HSE06 + spin-orbit coupling predicts that conduction electrons in Ba4Ti3O10 [Fmm2] has a Seebeck coefficient α for a doping density of 1e+18/cm³ at room temperature of -589 uV/K, a Seebeck coefficient α for a doping density of 1e+19/cm³ at room temperature of -391 uV/K, a Seebeck coefficient α for a doping density of 1e+20/cm³ at room temperature of -192 uV/K and a Seebeck coefficient α for a doping density of 1e+21/cm³ at room temperature of -40 uV/K.
HSE06 + spin-orbit coupling gives conduction electrons in C4H12F2Ga2N2O8P2 [P-1] a Seebeck coefficient α for a doping density of 1e+18/cm³ at room temperature of -451 uV/K, a Seebeck coefficient α for a doping density of 1e+19/cm³ at room temperature of -257 uV/K, a Seebeck coefficient α for a doping density of 1e+20/cm³ at room temperature of -95 uV/K and a Seebeck coefficient α for a doping density of 1e+21/cm³ at room temperature of -20 uV/K.
HSE06 + spin-orbit coupling gives electrons in C16H12Ag2N8 [P-1] (remark: The electrons are so heavy that they may hop rather than move in bands, which the calculation assumes) a Seebeck coefficient α for a doping density of 1e+18/cm³ at room temperature of -663 uV/K, a Seebeck coefficient α for a doping density of 1e+19/cm³ at room temperature of -464 uV/K, a Seebeck coefficient α for a doping density of 1e+20/cm³ at room temperature of -267 uV/K and a Seebeck coefficient α for a doping density of 1e+21/cm³ at room temperature of -71 uV/K.
HSE06 + spin-orbit coupling predicts that conduction electrons in C4H5AgN4S2 [P-1] has a Seebeck coefficient α for a doping density of 1e+18/cm³ at room temperature of -670 uV/K, a Seebeck coefficient α for a doping density of 1e+19/cm³ at room temperature of -472 uV/K, a Seebeck coefficient α for a doping density of 1e+20/cm³ at room temperature of -274 uV/K and a Seebeck coefficient α for a doping density of 1e+21/cm³ at room temperature of -84 uV/K.
HSE06 + spin-orbit coupling predicts that hole-type charge carriers in Ca4NF5 [Immm] has a Seebeck coefficient α for a doping density of 1e+18/cm³ at room temperature of 680 uV/K, a Seebeck coefficient α for a doping density of 1e+19/cm³ at room temperature of 482 uV/K, a Seebeck coefficient α for a doping density of 1e+20/cm³ at room temperature of 287 uV/K and a Seebeck coefficient α for a doping density of 1e+21/cm³ at room temperature of 116 uV/K.
r2SCAN + spin-orbit coupling gives conduction electrons in double perovskite La2MgSnO6 a Seebeck coefficient α for a doping density of 1e+18/cm³ at room temperature of -442 uV/K, a Seebeck coefficient α for a doping density of 1e+19/cm³ at room temperature of -249 uV/K and a Seebeck coefficient α for a doping density of 1e+20/cm³ at room temperature of -90 uV/K.
r2SCAN + spin-orbit coupling predicts that conduction electrons in NiGeS3 [C2/m] (remark: The undoped crystal's own electrons and holes change the coefficient by 10 μV/K or more up to 10¹⁸ per cm³ at 900 K, and the second set's often at heavier doping and lower temperature too. Those values hang on the gap, and on giving electrons and holes the same relaxation time. r2SCAN usually makes a gap too narrow) has a Seebeck coefficient α for a doping density of 1e+18/cm³ at room temperature of -532 uV/K, a Seebeck coefficient α for a doping density of 1e+19/cm³ at room temperature of -336 uV/K, a Seebeck coefficient α for a doping density of 1e+20/cm³ at room temperature of -159 uV/K and a Seebeck coefficient α for a doping density of 1e+21/cm³ at room temperature of -70 uV/K.
HSE06 + spin-orbit coupling predicts that conduction electrons in MgAl10O16 [R3m] has a Seebeck coefficient α for a doping density of 1e+18/cm³ at room temperature of -375 uV/K, a Seebeck coefficient α for a doping density of 1e+19/cm³ at room temperature of -187 uV/K and a Seebeck coefficient α for a doping density of 1e+20/cm³ at room temperature of -55 uV/K.
r2SCAN + spin-orbit coupling gives hole-type charge carriers in La3ReO8 [Cmcm] a Seebeck coefficient α for a doping density of 1e+18/cm³ at room temperature of 746 uV/K, a Seebeck coefficient α for a doping density of 1e+19/cm³ at room temperature of 548 uV/K, a Seebeck coefficient α for a doping density of 1e+20/cm³ at room temperature of 350 uV/K and a Seebeck coefficient α for a doping density of 1e+21/cm³ at room temperature of 158 uV/K.
HSE06 + spin-orbit coupling gives holes in tetragonal LaOF [P4/nmm] a Seebeck coefficient α for a doping density of 1e+18/cm³ at room temperature of 759 uV/K, a Seebeck coefficient α for a doping density of 1e+19/cm³ at room temperature of 560 uV/K, a Seebeck coefficient α for a doping density of 1e+20/cm³ at room temperature of 363 uV/K and a Seebeck coefficient α for a doping density of 1e+21/cm³ at room temperature of 175 uV/K.
HSE06 + spin-orbit coupling gives hole-type charge carriers in BaTiN2 [P4/nmm] a Seebeck coefficient α for a doping density of 1e+18/cm³ at room temperature of 667 uV/K, a Seebeck coefficient α for a doping density of 1e+19/cm³ at room temperature of 468 uV/K, a Seebeck coefficient α for a doping density of 1e+20/cm³ at room temperature of 270 uV/K and a Seebeck coefficient α for a doping density of 1e+21/cm³ at room temperature of 83 uV/K.
HSE06 + spin-orbit coupling gives hole-type charge carriers in C6H8AgIN2 [P-1] a Seebeck coefficient α for a doping density of 1e+18/cm³ at room temperature of 621 uV/K, a Seebeck coefficient α for a doping density of 1e+19/cm³ at room temperature of 422 uV/K, a Seebeck coefficient α for a doping density of 1e+20/cm³ at room temperature of 222 uV/K and a Seebeck coefficient α for a doping density of 1e+21/cm³ at room temperature of 15 uV/K.
r2SCAN + spin-orbit coupling predicts that hole-type charge carriers in HgGeS [Pmmn] (remark: The undoped crystal's own electrons and holes change the coefficient by 10 μV/K or more up to 10²⁰ per cm³ at 300 K, up to 10²⁰ at 600 K and up to 10²⁰ at 900 K, and the second set's often at heavier doping and lower temperature too. Those values, of which some even have their sign reversed, hang on the overlap, and on giving electrons and holes the same relaxation time. r2SCAN can close a real gap. HSE06 gives these bands no gap) has a Seebeck coefficient α for a doping density of 1e+18/cm³ at room temperature of -7 uV/K, a Seebeck coefficient α for a doping density of 1e+19/cm³ at room temperature of -7 uV/K, a Seebeck coefficient α for a doping density of 1e+20/cm³ at room temperature of 1 uV/K and a Seebeck coefficient α for a doping density of 1e+21/cm³ at room temperature of 20 uV/K.
HSE06 + spin-orbit coupling gives hole-type charge carriers in Ca2ZnF6 [P21/c] (remark: The holes are so heavy that they may hop rather than move in bands, which the calculation assumes) a Seebeck coefficient α for a doping density of 1e+18/cm³ at room temperature of 817 uV/K, a Seebeck coefficient α for a doping density of 1e+19/cm³ at room temperature of 619 uV/K, a Seebeck coefficient α for a doping density of 1e+20/cm³ at room temperature of 420 uV/K and a Seebeck coefficient α for a doping density of 1e+21/cm³ at room temperature of 218 uV/K.
r2SCAN + spin-orbit coupling predicts that conduction electrons in BaW2TeO9 [P21] has a Seebeck coefficient α for a doping density of 1e+18/cm³ at room temperature of -733 uV/K, a Seebeck coefficient α for a doping density of 1e+19/cm³ at room temperature of -534 uV/K, a Seebeck coefficient α for a doping density of 1e+20/cm³ at room temperature of -338 uV/K and a Seebeck coefficient α for a doping density of 1e+21/cm³ at room temperature of -149 uV/K.
r2SCAN + spin-orbit coupling gives holes in K3(SeO4)F [I4/mcm] a Seebeck coefficient α for a doping density of 1e+18/cm³ at room temperature of 768 uV/K, a Seebeck coefficient α for a doping density of 1e+19/cm³ at room temperature of 570 uV/K, a Seebeck coefficient α for a doping density of 1e+20/cm³ at room temperature of 372 uV/K and a Seebeck coefficient α for a doping density of 1e+21/cm³ at room temperature of 179 uV/K.
HSE06 + spin-orbit coupling gives hole-type charge carriers in Ba2Mg3H10 [C2/m] a Seebeck coefficient α for a doping density of 1e+18/cm³ at room temperature of 657 uV/K, a Seebeck coefficient α for a doping density of 1e+19/cm³ at room temperature of 459 uV/K, a Seebeck coefficient α for a doping density of 1e+20/cm³ at room temperature of 264 uV/K and a Seebeck coefficient α for a doping density of 1e+21/cm³ at room temperature of 87 uV/K.
HSE06 + spin-orbit coupling gives conduction electrons in CdBeSe2 [I-42d] a Seebeck coefficient α for a doping density of 1e+18/cm³ at room temperature of -280 uV/K, a Seebeck coefficient α for a doping density of 1e+19/cm³ at room temperature of -111 uV/K and a Seebeck coefficient α for a doping density of 1e+20/cm³ at room temperature of -29 uV/K.
HSE06 + spin-orbit coupling predicts that holes in BeGeAsP [Cc] has a Seebeck coefficient α for a doping density of 1e+18/cm³ at room temperature of 396 uV/K, a Seebeck coefficient α for a doping density of 1e+19/cm³ at room temperature of 219 uV/K, a Seebeck coefficient α for a doping density of 1e+20/cm³ at room temperature of 103 uV/K and a Seebeck coefficient α for a doping density of 1e+21/cm³ at room temperature of 37 uV/K.
HSE06 + spin-orbit coupling predicts that holes in YPd2Sb [Fm-3m] has a Seebeck coefficient α for a doping density of 1e+18/cm³ at room temperature of -7 uV/K, a Seebeck coefficient α for a doping density of 1e+19/cm³ at room temperature of -7 uV/K, a Seebeck coefficient α for a doping density of 1e+20/cm³ at room temperature of -8 uV/K and a Seebeck coefficient α for a doping density of 1e+21/cm³ at room temperature of -6 uV/K.
r2SCAN + spin-orbit coupling gives conduction electrons in Ba2LaAuO6 [Fm-3m] a Seebeck coefficient α for a doping density of 1e+18/cm³ at room temperature of -628 uV/K, a Seebeck coefficient α for a doping density of 1e+19/cm³ at room temperature of -430 uV/K, a Seebeck coefficient α for a doping density of 1e+20/cm³ at room temperature of -232 uV/K and a Seebeck coefficient α for a doping density of 1e+21/cm³ at room temperature of -54 uV/K.
HSE06 + spin-orbit coupling predicts that hole-type charge carriers in Ca3TeSe2 [P-3m1] has a Seebeck coefficient α for a doping density of 1e+18/cm³ at room temperature of 414 uV/K, a Seebeck coefficient α for a doping density of 1e+19/cm³ at room temperature of 225 uV/K, a Seebeck coefficient α for a doping density of 1e+20/cm³ at room temperature of 82 uV/K and a Seebeck coefficient α for a doping density of 1e+21/cm³ at room temperature of 25 uV/K.
r2SCAN + spin-orbit coupling gives electrons in UO3 [Pm-3m] (remark: The undoped crystal's own electrons and holes change the coefficient by 10 μV/K or more up to 10¹⁹ per cm³ at 900 K, and the second set's often at heavier doping and lower temperature too. Those values, of which some even have their sign reversed, hang on the gap, and on giving electrons and holes the same relaxation time. r2SCAN usually makes a gap too narrow. HSE06 gives these bands a gap of 2.39 eV) a Seebeck coefficient α for a doping density of 1e+18/cm³ at room temperature of -645 uV/K, a Seebeck coefficient α for a doping density of 1e+19/cm³ at room temperature of -447 uV/K, a Seebeck coefficient α for a doping density of 1e+20/cm³ at room temperature of -255 uV/K and a Seebeck coefficient α for a doping density of 1e+21/cm³ at room temperature of -107 uV/K.
r2SCAN + spin-orbit coupling gives hole-type charge carriers in Y2AgAuO4 [P-6m2] a Seebeck coefficient α for a doping density of 1e+18/cm³ at room temperature of 725 uV/K, a Seebeck coefficient α for a doping density of 1e+19/cm³ at room temperature of 527 uV/K, a Seebeck coefficient α for a doping density of 1e+20/cm³ at room temperature of 329 uV/K and a Seebeck coefficient α for a doping density of 1e+21/cm³ at room temperature of 132 uV/K.
r2SCAN + spin-orbit coupling predicts that conduction electrons in Ba3Y2O6 [I4/mmm] has a Seebeck coefficient α for a doping density of 1e+18/cm³ at room temperature of -557 uV/K, a Seebeck coefficient α for a doping density of 1e+19/cm³ at room temperature of -359 uV/K, a Seebeck coefficient α for a doping density of 1e+20/cm³ at room temperature of -162 uV/K and a Seebeck coefficient α for a doping density of 1e+21/cm³ at room temperature of -24 uV/K.
r2SCAN + spin-orbit coupling gives conduction electrons in CdZnGe2P4 [I-4] a Seebeck coefficient α for a doping density of 1e+18/cm³ at room temperature of -392 uV/K, a Seebeck coefficient α for a doping density of 1e+19/cm³ at room temperature of -206 uV/K, a Seebeck coefficient α for a doping density of 1e+20/cm³ at room temperature of -79 uV/K and a Seebeck coefficient α for a doping density of 1e+21/cm³ at room temperature of -53 uV/K.
HSE06 + spin-orbit coupling gives hole-type charge carriers in SrZn2O3 [Immm] a Seebeck coefficient α for a doping density of 1e+18/cm³ at room temperature of 647 uV/K, a Seebeck coefficient α for a doping density of 1e+19/cm³ at room temperature of 449 uV/K, a Seebeck coefficient α for a doping density of 1e+20/cm³ at room temperature of 255 uV/K and a Seebeck coefficient α for a doping density of 1e+21/cm³ at room temperature of 83 uV/K.
HSE06 + spin-orbit coupling predicts that conduction electrons in Sr4SbNTe [Cmcm] has a Seebeck coefficient α for a doping density of 1e+18/cm³ at room temperature of -360 uV/K, a Seebeck coefficient α for a doping density of 1e+19/cm³ at room temperature of -175 uV/K and a Seebeck coefficient α for a doping density of 1e+20/cm³ at room temperature of -52 uV/K.
HSE06 + spin-orbit coupling predicts that conduction electrons in Ca3SnF2 [Cmcm] has a Seebeck coefficient α for a doping density of 1e+18/cm³ at room temperature of -537 uV/K, a Seebeck coefficient α for a doping density of 1e+19/cm³ at room temperature of -341 uV/K, a Seebeck coefficient α for a doping density of 1e+20/cm³ at room temperature of -159 uV/K and a Seebeck coefficient α for a doping density of 1e+21/cm³ at room temperature of -58 uV/K.
r2SCAN + spin-orbit coupling gives conduction electrons in InSnSbSe [R3m] (remark: The undoped crystal's own electrons and holes change the coefficient by 10 μV/K or more up to 10²⁰ per cm³ at 300 K, up to 10²⁰ at 600 K and up to 10²⁰ at 900 K, and the second set's often at heavier doping and lower temperature too. Those values, of which some even have their sign reversed, hang on the overlap, and on giving electrons and holes the same relaxation time. r2SCAN can close a real gap. HSE06 gives these bands no gap) a Seebeck coefficient α for a doping density of 1e+18/cm³ at room temperature of 23 uV/K, a Seebeck coefficient α for a doping density of 1e+19/cm³ at room temperature of 22 uV/K and a Seebeck coefficient α for a doping density of 1e+20/cm³ at room temperature of -8 uV/K.
HSE06 + spin-orbit coupling gives hole-type charge carriers in La3TiAs5 [P63/mcm] a Seebeck coefficient α for a doping density of 1e+18/cm³ at room temperature of 9 uV/K, a Seebeck coefficient α for a doping density of 1e+19/cm³ at room temperature of 10 uV/K, a Seebeck coefficient α for a doping density of 1e+20/cm³ at room temperature of 10 uV/K and a Seebeck coefficient α for a doping density of 1e+21/cm³ at room temperature of 4 uV/K.
r2SCAN + spin-orbit coupling predicts that conduction electrons in Ba2InGaO5 [Imma] has a Seebeck coefficient α for a doping density of 1e+18/cm³ at room temperature of -334 uV/K, a Seebeck coefficient α for a doping density of 1e+19/cm³ at room temperature of -152 uV/K and a Seebeck coefficient α for a doping density of 1e+20/cm³ at room temperature of -41 uV/K.